{"compound": "WIr₃O₈", "space_group": "No. 148", "method": "r2SCAN", "N(E) within ~0.4 eV of E_F [states/eV per atom]": 0.298}
{"compound": "Ni6AlGaSi4", "space_group": "P6/mmm", "method": "LDA", "N(E) within ~0.4 eV of E_F [states/eV per atom]": 0.360}
{"compound": "Pb₄Zn₂Se₅Te", "space_group": "No. 164", "system": "using the Pb₄Cd₂Se₅Te cell parameters", "method": "LDA", "N(E) within ~0.4 eV of E_F [states/eV per atom]": 0.110}
{"compound": "Pt₃AuPd₂Cu₆", "space_group": "No. 107", "system": "+3% (100) biaxial strain", "method": "PBEsol", "remark": "doubtful: the average over energy may be far from the value at the Fermi level itself, and can even change the other way", "N(E) within ~0.4 eV of E_F [states/eV per atom]": 0.814}
{"compound": "Sr₂Pt₄NiSi₃", "space_group": "No. 115", "system": "Ga_Si defect (5-fold site), 1 out of 12", "method": "r2SCAN", "N(E) within ~0.4 eV of E_F [states/eV per atom]": 0.640}
{"compound": "Pt2B", "space_group": "P63/mmc", "system": "Br substituting for B, 1 in 8", "method": "HSE06", "N(E) within ~0.4 eV of E_F [states/eV per atom]": 0.288}
{"compound": "Ti2MoPt", "space_group": "P4/mmm", "method": "HSE06", "N(E) within ~0.4 eV of E_F [states/eV per atom]": 0.489}
{"compound": "LiZrAu₄", "space_group": "No. 216", "method": "MS0", "N(E) within ~0.4 eV of E_F [states/eV per atom]": 0.504}